Simulation summary

Mn₅Cr₃O₁₆ (space group Cm, no. 8)
functional: r²SCAN+U
unit cell volume (Z = 2): 490.6 Å³

CdAlInO₄ (space group Imma, no. 74)
functional: HSE
unit cell volume: 337.6 Å³
number of formula units Z: 4

LaSc₅O₉ (space group Cm, no. 8)
functional: GGA-PBEsol
unit cell volume (30 atoms): 354.4 Å³

Ti₄Pd₂SiGe₃ (space group Amm2, no. 38)
functional: r²SCAN
unit cell volume: 309.3 Å³
number of formula units Z: 2